Calculated properties

DFT-r2SCAN gives BaBeNpN3 in P-1 a net magnetization of 0.24 T.
r2SCAN+rVV10 gives K2MgUS4 in P2/m a net magnetization of 0.12 T.